Computed values

crystal  symmetry  method  result
Hf3Ga5  Pmmm  SevenNet-l3i5 (machine-learned potential)  cell volume 143.6 Å³; number of formula units Z 1
Cu3PS4  Pmn21  r2SCAN+rVV10  cell volume 270.6 Å³; number of atoms in the cell 16; volume per atom 16.91 Å³
LaScAl2O6  P-3m1  PBEsol  cell volume 117.8 Å³; number of formula units Z 1; volume per atom 11.78 Å³
InAl3O6  R3  MACE-MPA-0 (machine-learned potential)  cell volume (hexagonal axes) 291.0 Å³; number of formula units Z 3
Kurrol's salt (sodium metaphosphate)  P21/c  r2SCAN  cell volume 512.0 Å³; number of atoms in the cell 40
TiMo2  Fd-3m  MACE-MPA-0 (machine-learned potential)  cell volume (24 atoms) 400.4 Å³
Rb2BaPtO4  I-4m2  r2SCAN  cell volume (Z = 2) 297.6 Å³
NpCoC2  P4/nmm  r2SCAN  cell volume 91.12 Å³; number of atoms in the cell 8
B19 TiPd  -  SevenNet-l3i5 (machine-learned potential)  cell volume 63.22 Å³; number of formula units Z 2; volume per atom 15.80 Å³
BaSnCuSe3  P21/m  PBEsol  cell volume (12 atoms) 314.1 Å³
HfTi3Se  Pnma  r2SCAN  cell volume (20 atoms) 352.4 Å³
CsAlSeI2  Immm  r2SCAN+rVV10  cell volume (Z = 4) 801.0 Å³; volume per atom 40.05 Å³
SrAuBi  Cmc21  PBEsol  cell volume 341.2 Å³; number of atoms in the cell 12
TlCuCoCl4  I-4  r2SCAN+U+rVV10  cell volume 371.1 Å³; number of atoms in the cell 14
Li2MgCd  F-43m  r2SCAN  cell volume 307.7 Å³; number of formula units Z 4; volume per atom 19.23 Å³
RbLiSnBr3Cl3  P1  HSE06  cell volume (Z = 1) 298.6 Å³